First-principles data

Compound	Space group	Functional	max. phonon freq. (r2SCAN) [cm-1]	S_vib(298 K, r2SCAN) [J/(mol K)]	Largest imaginary phonon frequency from dispersion-corrected r2SCAN (given as negative, 0 if none) [cm-1]
Ta₂NbTe₆	C2/m, no. 12	r²SCAN+rVV10, harmonic	252	362.7	0